Simulation summary

crystal	space group	system	method	remark	result
OsTl₂Br₄F₂	C2/m	-	r2SCAN+rVV10	-	mean electron effective mass 11.00 electron masses
Zr4Cd2O	C2/m	-	DFT-r2SCAN	-	density 7.40 g/cm³; energy above competing phases 53 meV/atom; cohesive energy 4.84 eV/atom; states at Fermi level 0.79 per eV per atom
Sc₂GeTe₄	C2/m	-	HSEsol	-	net magnetic moment 0.00 μB per atom
ordered CdTe₀.₇₅S₀.₂₅	Pmm2	-	r2SCAN+rVV10	-	lattice thermal conductivity in its best direction at 300 K by the Boltzmann equation in r2SCAN 3.64 W/(m K)
Ca3Pt4Ga7	C2/m	-	DFT-r2SCAN	-	colour CIELAB (L*) 84; colour CIELAB (a*) -1; colour CIELAB (b*) 5; colour CIELAB (C*) 5
monoclinic Ga₂O₃	-	carbon-carbon pair (C_O–C_O)	DFT-HSE06	C_O–C_O(+6) may not be converged; the host may rearrange around C_O–C_O(+6)	metastable transition level above valence band (+6/+5) 0.88 eV; metastable transition level below conduction band (+6/+5) 3.30 eV
PdWNb₁₄	Cmmm	-	DFT-r2SCAN	-	electrons per atom (filled shells, Nb 4d) 4.2; band centre from the Fermi level (filled shells, Nb 4d) -1.76 eV; electrons per atom (filled shells, W 5d) 5.0; band centre from the Fermi level (filled shells, W 5d) -1.95 eV; electrons per atom (filled shells, Pd 4d) 9.1; band centre from the Fermi level (filled shells, Pd 4d) -4.01 eV
Am₂ZnRaS₅	I4/mcm	-	DFT-r2SCAN	-	field gradient Vzz (Ra) -7.73 ×10²¹ V/m²; field gradient's asymmetry (Ra) 0.00; field gradient Vzz (Zn) -3.11 ×10²¹ V/m²; field gradient's asymmetry (Zn) 0.00; quadrupole coupling size (Zn) 9.18 MHz; highest NQR line (Zn) 2.76 MHz